First-principles data

HSEsol+SOC gives GaYLaGe (#5) a unit cell volume (8 atoms) of 198.0 Å³.
r2SCAN+rVV10 predicts that Sn7HfBa16S32 (#1) has a conventional cell volume (Z = 1) of 1609 Å³.
revPBE gives potassium iodide (#225) a unit cell volume (Z = 4) of 404.0 Å³ and a volume per atom of 50.50 Å³.
DFT-PBEsol gives Ge2Sc2Se2Te3 (#8) a unit-cell volume of 467.6 Å³, a number of formula units Z of 2 and a volume per atom of 25.98 Å³.
SevenNet-0 (machine-learned potential) predicts that MgCa4Te4S (#71) has a unit cell volume (Z = 2) of 599.9 Å³.
DFT-HSE06 predicts that PbZn3S2Se2 (Pm) has a unit-cell volume of 198.2 Å³ and a number of atoms in the cell of 8.
r2SCAN+rVV10 predicts that Cu6InGe (P4/mmm) has a unit-cell volume of 103.3 Å³ and a number of atoms in the cell of 8.
DFT (LDA) predicts that Re3NbS4Se4 (#6) has a unit cell volume (12 atoms) of 221.5 Å³.
DFT-r2SCAN predicts that ZnCo2Se4 (Fd-3m) has a volume of the conventional unit cell of 1035 Å³, a number of atoms in the cell of 56 and a volume per atom of 18.49 Å³.
DFT-PBEsol predicts that Ni2KSe2 (#139) has a unit cell volume of 192.0 Å³, a number of formula units Z of 2 and a volume per atom of 19.20 Å³.
DFT-PBEsol predicts that RhNaO2 (#160) has a cell volume (hexagonal axes, 12 atoms) of 132.1 Å³ and a volume per atom of 11.01 Å³.
DFT-r2SCAN predicts that α-zirconium (#194) has a unit cell volume (2 atoms) of 46.97 Å³.
PBE0 gives α-sodium aluminum hexafluoride a cell volume of 236.6 Å³, a number of formula units Z of 2 and a volume per atom of 11.83 Å³.
HSE06+D3(BJ) predicts that Ti3S3Se2Te (#146) has a volume of the unit cell (hexagonal axes) of 537.6 Å³ and a number of formula units Z of 3.
DFT-r2SCAN predicts that InPm2Te (#225) has a unit cell volume of 464.8 Å³ and a number of atoms in the cell of 16.
DFT (LDA) gives B3 zinc monoxide a unit cell volume (8 atoms) of 89.68 Å³.